Calculated properties

| compound | space group | case | theory | remark | calculated band-gap energy [eV] | measured |
|---|---|---|---|---|---|---|
| AlCdCuTe<sub>3</sub> | Cc | - | hybrid DFT (HSE06) | - | 1.73 | - |
| As<sub>2</sub>TeSe<sub>2</sub> | P2<sub>1</sub>/m | - | hybrid DFT (HSE06) | - | 0.33 | As2TeSe2 (amorphous): optical gap 1.0 eV (298 K, photon energy where absorption coefficient is about 8 cm-1, optical transmission) |
| SnIn<sub>2</sub>AgAu<sub>2</sub> | P-4m2 | - | LAK | - | 0.00 | - |
| Er2MgTe4 | Fd-3m | - | hybrid DFT (HSE06) | 4f levels left out | 1.29 | - |
| Zn<sub>3</sub>Ni<sub>3</sub>Sc<sub>6</sub>BC<sub>2</sub> | C2/m | - | N12 | - | 0.00 | - |
| GeSi<sub>5</sub>C<sub>5</sub>Sn | P3m1 | (0001) plane strained biaxially by -0.8% | TM | - | 0.00 | - |
| Ba<sub>2</sub>Ru<sub>3</sub>O<sub>10</sub>H | P2<sub>1</sub>2<sub>1</sub>2<sub>1</sub> | - | hybrid DFT (HSE06) | - | 1.68 | - |
| GaKTe<sub>2</sub> | C2/c | - | hybrid DFT (HSE06) | - | 2.12 | - |